Calculated properties

LuIrSi (space group Pnma)
functional: HSE06 with spin–orbit coupling
undoped c-axis Seebeck coefficient at 300 K: 11 uV/K
undoped c-axis Seebeck coefficient at 600 K: 27 uV/K
undoped c-axis Seebeck coefficient at 900 K: 40 uV/K

Y₂Zn₂Al (space group Cmmm)
functional: r²SCAN
DOS(EF): 0.73 per eV per atom